{"formula": "BaS3", "sg": "Aea2", "xc": "HSE06", "unit cell volume [Å³]": 462.6, "number of formula units Z": 4}
{"formula": "TiHfIn", "sg": "P4/nmm", "xc": "GGA-PBEsol", "volume of the unit cell [Å³]": 124.3, "number of formula units Z": 2}
{"formula": "YRhZn", "sg": "P6̄2m", "xc": "r²SCAN", "cell volume (Z = 3) [Å³]": 168.7}
{"formula": "SrCd2P2", "sg": "P-3m1", "xc": "r²SCAN", "cell volume V [Å³]": 119.9, "number of formula units Z": 1}
{"formula": "LaFeAl2O6", "sg": "P4/mmm", "xc": "GGA-PBE", "unit cell volume (10 atoms) [Å³]": 104.1}
{"formula": "B20 iron monosilicide", "xc": "rVV10", "unit cell volume [Å³]": 89.12, "number of formula units Z": 4}
{"formula": "ZrHfGeN", "sg": "R3m", "xc": "PET-OMat-S (machine-learned potential)", "unit cell volume (hexagonal axes, Z = 3) [Å³]": 189.7}
{"formula": "InCuO", "sg": "C2/c", "xc": "r²SCAN", "cell volume V (24 atoms) [Å³]": 434.6, "volume per atom [Å³]": 18.11}